We ran r²SCAN+rVV10 on Hg1 Te4 Zn3 [Pmn21] and found that its net magnetic moment is 0.00 μB per formula unit.
When MnCrF4 [I4/mcm] is calculated with r2SCAN, the net magnetic moment is 1.00 μB per formula unit.
When Ba15CaCu8O24 [C2] is calculated with HSE06 (remark: the magnetic order is undecided), the net magnetic moment is 0.00 μB per formula unit.
We ran r²SCAN+rVV10 on H7 P1 Si7 [P1] and found that its net magnetic moment is 0.00 μB per formula unit.
When Y2Ni15Zn2 [R-3m] is calculated with r2SCAN, the net magnetic moment is 5.69 μB per formula unit.
When As1 Ge8 Mg16 N31 Sn8 [P1] is calculated with HSEsol, the net magnetic moment is 0.00 μB per formula unit.
We ran r2SCAN on Ti2Ru2Si [P63/mmc] and found that its net magnetic moment is 0.00 μB per formula unit.
We ran r2SCAN on Cd4 In2 Mg13 Te18 [Pmm2] and found that its net magnetic moment is 0.00 μB per formula unit.
When Ir4 Mn1 [I4/m] is calculated with HSEsol (remark: not the ground state), the net magnetic moment is 3.77 μB per formula unit.
When Co6 Cu2 Ir1 Ru6 [Cm] is calculated with PBEsol (remark: not the ground state), the net magnetic moment is 6.56 μB per formula unit.
When F1 Ni2 O4 V1 [C2/c] is calculated with r²SCAN+U, the net magnetic moment is 0.00 μB per formula unit.
We ran r²SCAN+rVV10 on Ba4 Br1 Pt2 [R-3m] and found that its net magnetic moment is 0.00 μB per formula unit.
We ran r2SCAN on Ta4W4CuHg [C2/m] and found that its net magnetic moment is 0.00 μB per formula unit.
When Ir1 O10 Si4 [P4/ncc] is calculated with r²SCAN+rVV10 (remark: another spin order may be lower), the net magnetic moment is 3.0 μB per formula unit.
We ran r2SCAN on Au9 Fe7 [I4/mmm] (remark: not the ground state) and found that its net magnetic moment is 2.82 μB per formula unit.
When BaMnF4 [Cmc21] is calculated with optB86b-vdW (remark: in its own antiferromagnetic order), the net magnetic moment is 0.00 μB per formula unit.
We ran r2SCAN on Ge4 Pd2 Sr1 [C2/m] and found that its net magnetic moment is 0.00 μB per formula unit.
We ran vdW-DF3-opt2 on I4 Pt1 Te2 Zn2 [P-3m1] and found that its net magnetic moment is 0.00 μB per formula unit.
We ran PBEsol on Cu1 La1 Si1 [P-6m2] and found that its net magnetic moment is 0.00 μB per formula unit.
We ran AM05 on Co2 Ga1 Ti1 [Fm-3m] and found that its net magnetic moment is 0.94 μB per formula unit.
When Rh5 Ru4 [R-3m] is calculated with r2SCAN, the net magnetic moment is 0.00 μB per formula unit.
We ran r2SCAN on double perovskite La2ZnRhO6 (remark: the magnetic order is undecided) and found that its net magnetic moment is 1.0 μB per formula unit.
We ran r²SCAN+rVV10 on Hg4BeSe5 [I-4] and found that its net magnetic moment is 0.00 μB per formula unit.
When Na1 Rh1 Si1 Sr1 [P4/nmm] is calculated with r²SCAN+rVV10, the net magnetic moment is 0.00 μB per formula unit.